Calculations on MgZnPtO₄ (Imma, #74) with r2SCAN yield a mean LO phonon frequency ωLO of 55 meV.

With r2SCAN+rVV10 and r2SCAN, we obtain for Ba₂Cu₂Te₂S (C2/m, #12) a mean LO phonon frequency ωLO of 19 meV.

Calculations on CuHg₂BS₄ (I-4, #82) with r2SCAN yield a mean LO phonon frequency ωLO of 20 meV.

With r2SCAN+U, we obtain for La2CoGaO6 (R-3) a mean LO phonon frequency ωLO of 60 meV.